formula; space group; case; theory; remark; result
LiVCl4; C2/m; -; r2SCAN+rVV10; -; "largest site-resolved magnetic moment 1.70 Bohr magnetons; μ_0M_s 0.00 T; energy of the lowest non-ferromagnetic order relative to the ferromagnetic state -14 meV per magnetic atom"
Zr2SiAsTe2; P-4m2; -; r2SCAN+rVV10; metallic, and in good metals electrons carry most of the heat; "K/G 1.37; longitudinal speed of sound 3.91 km s⁻¹; transverse sound velocity 2.38 km s⁻¹; average speed of sound 2.63 km s⁻¹; TD 274 K; glass limit of κ_lat 0.59 W/m-K"
Ba2GaBiO; P21/m; -; r2SCAN+rVV10; without LO-TO splitting; highest phonon wavenumber at q = 0 (without LO–TO splitting) 475 cm⁻¹
Na2Ca3Br6Cl2; R-3m; -; r2SCAN+rVV10; -; "absolute value of eQV_zz/h at the calcium nucleus 0.588 MHz; highest pure quadrupole resonance frequency of calcium 0.126 MHz; EFG tensor eigenvalue Vzz for Br -5.20 ×10²¹ V/m²; (Vxx − Vyy)/Vzz at the Br site 0.46; absolute value of eQV_zz/h at the bromine nucleus 38.8 MHz; highest pure quadrupole resonance frequency of bromine 20.1 MHz"
1T-PtS2; P-3m1; -; HSE06+D3(BJ); doubtful: it relaxed to a cell whose proportions differ from the given one's by over 8%; calculated lowest direct bandgap 1.412 eV
V4WRu3; Pmmm; -; DFT (r2SCAN); -; "ωp 4.66 eV; root-mean-square Fermi velocity 3.52 ×10⁵ m/s; bulk resistivity × electron mean free path 9.02 ×10⁻¹⁶ Ω m²; smallest intraband plasma frequency 4.04 eV; maximum plasma energy ħω_p 5.00 eV; ρλ product along the best axis 7.85 ×10⁻¹⁶ Ω m²"
Ca2HfZrSb4; P2/m; -; DFT (PBEsol); -; lowest q = 0 optical phonon frequency ν_opt (minus sign if imaginary) 52.75 cm⁻¹
FrCrF4; P-62m; -; r2SCAN+U; -; me*[001] 0.58 mₑ
K2Pd3Te4 (001) surface; Fmmm; 6.7 Å film; hybrid DFT (HSE06); -; calculated lowest direct bandgap 1.529 eV
Ag2ZnFeF7; Imma; -; r2SCAN+U; -; "maximum spin moment within an atomic sphere 4.06 Bohr magnetons; average spin splitting in the highest 1 eV of occupied states 0.004 eV; average spin splitting within 1 eV above the conduction band minimum 0.005 eV; energy of the lowest competing magnetic order relative to the lowest altermagnetic order 0.5 meV per magnetic atom"
ferropseudobrookite (FeTi2O5); -; at 300 K; r2SCAN+U; -; "a-axis lattice thermal conductivity of a single 100 nm grain 5.6 W/m-K; lattice thermal conductivity κL of an individual 100 nm crystallite along the b axis 4.5 W/m-K; single-grain lattice thermal conductivity κl (c axis, 100 nm grain) 4.7 W/m-K"
Sn2GeI6; P-31m; -; hybrid DFT (HSE06); -; calculated bandgap in the monolayer limit 2.63 eV
SrFe2I8; C2/m; -; r2SCAN+U+rVV10; -; "electron effective mass along b 2.1 mₑ; effective mass of electrons at an angle of 12° to the crystallographic a axis 33 mₑ; effective electron mass at 12° to the ab-plane normal 41 mₑ"
Ti10Ge3Si3; P-62m; -; DFT (r2SCAN); -; "Si 3p orbital occupancy per atom 3.2; occupied Si 3p band center relative to the Fermi level -3.07 eV"
Ca2AgAu4Ge3; P-4m2; -; DFT (r2SCAN); -; "volume-specific absorption cross-section σ_abs/V of a small sphere in H₂O (400–700 nm) 21 μm²/μm³; volume-specific absorption cross-section σ_abs/V of a small sphere in H₂O (700–1350 nm) 7.2 μm²/μm³"
NbRhAs; Pnma; -; DFT (r2SCAN); -; "minimum rhodium–arsenic bond distance d_min 2.42 Å; minimum niobium–arsenic bond distance d_min 2.64 Å"
KTl3Pu2Se6; C2/m; -; r2SCAN+rVV10; -; "energy above the ground-state hull 49 meV atom⁻¹; cohesive energy of the solid 3.79 eV atom⁻¹; mass density 7.42 g/cm³; formation energy E_f calculated with spin–orbit coupling (SOC) -1.133 eV atom⁻¹"
Li3Cu4F12; Im-3; -; DFT (r2SCAN); -; "volume-specific absorption cross-section σ_abs/V of a small sphere in H₂O (400–700 nm) 5.5 μm²/μm³; volume-specific absorption cross-section σ_abs/V of a small sphere in H₂O (700–1350 nm) 28 μm²/μm³"
1L-CdCl2/1L-SnS2; -; -; r2SCAN+rVV10 with HSE06 band edges; -; conduction-band edge of the top layer above that of the bottom layer 1.39 eV
SrY12Ni6; Im-3; -; DFT (r2SCAN); -; "bare intraband plasma frequency ħω_p 1.03 eV; energy of the lowest plasmon mode 11.71 eV; quasi-static Q_LSPR (−ε1/ε2) at 633 nm 0.09; solar absorptivity of the opaque material 42 %; VLT (10 nm film) 26 %; interband ε2 averaged over 800–2500 nm 40"
TaNb2B4 (011) surface; Immm; terminated by a half layer of Ta, with Nb beneath; DFT (r2SCAN); -; work function 3.81 eV
4H-SiC; -; Pd at an interstitial site; hybrid DFT (HSE06); further charges may be stable; "charge-state transition level (+1/+2) referenced to the VBM 0.26 eV; charge-state transition level (+1/+2) under the CBM 2.88 eV; charge-state transition level (0/+1) referenced to the VBM 0.94 eV; charge-state transition level (0/+1) under the CBM 2.21 eV"
Au8Ga2Ge; C2/m; -; DFT (r2SCAN); -; "interband imaginary permittivity ε″ at 0.5 eV 126; interband imaginary permittivity ε″ at 0.75 eV 86; interband imaginary permittivity ε″ at 1 eV 62; interband imaginary permittivity ε″ at 1.25 eV 48; interband imaginary permittivity ε″ at 1.5 eV 35; interband imaginary permittivity ε″ at 2 eV 19"
m-HfO2; -; Mg-for-Hf substitution paired with a Sr-for-Hf substitution; hybrid DFT (HSE06); "the host may rearrange around Mg_Hf–Sr_Hf(+1); a lower state of Mg_Hf–Sr_Hf(+1) may be missing; the host may rearrange around Mg_Hf(+2); the host may rearrange around Sr_Hf(+2)"; binding energy Eb for Fermi level at the host's own trapped hole's level (positive if bound) 0.59 eV
Fe2Se3; C2/m; -; DFT (r2SCAN); -; "Fe 3d partial density of states at the Fermi level per eV per Fe atom 0.29; Se 4p partial density of states at the Fermi level per eV per Se atom 0.14"
Mn5Co6Ru; Cmmm; -; DFT (r2SCAN); -; ruthenium site moment 1.03 Bohr magnetons
Ag5AuZn2; Pbam; -; DFT (r2SCAN); -; worst-axis ρ0λ 12.1 ×10⁻¹⁶ Ω m²
CaY3Ir; P21/m; -; DFT (r2SCAN); -; "Ca 3d partial density of states at the Fermi level per eV per Ca atom 0.66; Y 4d partial density of states at the Fermi level per eV per Y atom 0.87; Ir 5d partial density of states at the Fermi level per eV per Ir atom 0.17"
Mg3TiO5; R-3m; -; DFT (r2SCAN); -; "mass density 3.61 g/cm³; formation energy ΔEcp relative to the most competing phases 6 meV atom⁻¹; cohesive energy of the solid 5.78 eV atom⁻¹"
Ni3Pb2Se2 shandite; -; -; DFT (r2SCAN); -; "average volume of nickel atoms by Bader partitioning 13.0 Å^3; average volume of lead atoms by Bader partitioning 23.4 Å^3; average volume of selenium atoms by Bader partitioning 23.2 Å^3"
MgHf2N3 (203) surface; Pnma; -; DFT (r2SCAN); -; specific surface energy 1.53 J m⁻²
LiScNiSi; F-43m; -1.2% biaxial strain in the (001) plane; BLYP; "doubtful: the differences between the cells may be largely numerical noise or rounding; without LO-TO splitting"; highest phonon wavenumber at q = 0 (without LO–TO splitting) 429 cm⁻¹